Computed values

MgInBi (F-43m), (110) surface, 5.0 Å film by PET-OMAD-S (machine-learned potential) => surface energy σ 0.46 J/m^2
IrSb2 (P2_1/c, monoclinic), (010) surface, Sb-terminated, with Ir beneath, from the bulk band edges by r2SCAN meta-GGA => CBM depth below vacuum 4.49 eV
Sr2ZnPN (P2_1/m, monoclinic) by r²SCAN+SOC => Seebeck coefficient S of the undoped material in its most conductive direction at 600 K 739 μV/K, Seebeck coefficient S of the undoped material in its most conductive direction at 900 K 498 μV/K, Seebeck coefficient α without doping (second most conductive axis, T = 600 K) -472 μV/K, Seebeck coefficient α without doping (second most conductive axis, T = 900 K) -316 μV/K, Seebeck coeff. (intrinsic, 3rd most conductive direction, 600 K) -277 μV/K, Seebeck coeff. (intrinsic, 3rd most conductive direction, 900 K) -271 μV/K
Rb2Yb2SbAs (P4mm) by HSE06 hybrid DFT => calculated smallest direct band-gap energy Eg,dir 1.65 eV, calculated energy gap including spin-orbit interaction 1.09 eV, calculated direct band gap with SOC 1.14 eV
A-type yttrium(III) oxide (P-3m1, trigonal), Y interstitial (Y_i) by r²SCAN with HSE06 band edges => (0/−) acceptor level above the valence band 5.58 eV
C28H28Br2Cd2N4O10 (P-1) by r²SCAN+rVV10 => NN H–O separation 0.98 angstrom, NN H–C separation 1.08 angstrom, NN C–O separation 1.25 angstrom, NN N–C separation 1.33 angstrom, shortest C–C distance 1.36 angstrom, NN C–Br separation 1.91 angstrom
KHgSb (P63/mmc) by r²SCAN+rVV10 => absolute value of eQV_zz/h at the antimony nucleus 454 MHz, Sb NQR frequency ν_NQR (highest line) 136 MHz
BaAgScSe2S (Cmcm, orthorhombic), (001) surface, terminated by half a plane of BaAgS, with Se beneath, from the bulk band edges by r2SCAN meta-GGA => VBM depth below vacuum 4.12 eV
Ba2CaB2S6 (C2/m, monoclinic) by r²SCAN shifted to the HSE06 gap => 589 nm refractive index for polarization 11° off the c-axis 2.03, refractive index at 589 nm for light polarized along b 2.30, refractive index at 589 nm in a direction 18° from the a axis 2.35
RbCoH3 (P6_3/mmc, hexagonal) by r2SCAN meta-GGA => interband part of Im ε(ω) at a photon energy of 0.5 eV 1.0, interband part of Im ε(ω) at a photon energy of 0.75 eV 0.24, interband part of Im ε(ω) at a photon energy of 1 eV 0.12, interband part of Im ε(ω) at a photon energy of 1.25 eV 0.16, interband part of Im ε(ω) at a photon energy of 1.5 eV 0.12, interband part of Im ε(ω) at a photon energy of 2 eV 0.66
ErMn2Ge2 (I4/mmm, tetragonal) by r2SCAN meta-GGA => total mag. moment w/o 4f contribution 0.00 μB per formula unit
Pd4Se (P-42_1c, tetragonal), uniaxially strained by +3.6% along [001], zero transverse strain by r2SCAN meta-GGA (remark: without LO-TO splitting) => highest optical phonon frequency at Γ 206 cm-1
Na6MgAl4CrO12 (Pc) by r²SCAN+U (remark: the magnetic order is undecided) => maximum local magnetic moment 1.53 μB, μ_0M_s 0.08 T, energy change from FM to the most stable non-FM ordering 0.0 meV per magnetic atom
Tl2CaO2 (R-3m, rhombohedral), temperature: 300 K by r²SCAN+rVV10 => 50% quantile of the κL-weighted phonon frequency distribution for a 100 nm grain size 67 cm-1, 90% quantile of the κL-weighted phonon frequency distribution for a 100 nm grain size 248 cm-1
Sr0.5Ba0.5TiO3/Ba0.5Ca0.5Hf0.75Ge0.25O3 heterojunction, coherently strained to (001)-oriented SrHf0.25Ti0.75O3 by a dielectric-dependent hybrid+SOC (remark: this method failed a lab check: barrier for electrons) => conduction band offset of the second layer with respect to the first layer 2.341 eV
K11LiMn4O16 (I-42m) by r²SCAN+U (remark: has imaginary modes; without LO-TO splitting) => highest optical phonon frequency at Γ 864 cm-1